Simulation summary

| compound | symmetry | system | functional | cutoff frequency for 50% of the phonon heat transport in 100 nm grains [cm⁻¹] | cutoff frequency for 90% of the phonon heat transport in 100 nm grains [cm⁻¹] |
|---|---|---|---|---|---|
| Cs2Pd3S4 | Fmmm | at 600 K | r²SCAN+rVV10 | 82 | 143 |
| orthorhombic ZnNiF4 | Cmmm, no. 65 | evaluated at temperature T = 300 K | r²SCAN+U | 111 | 234 |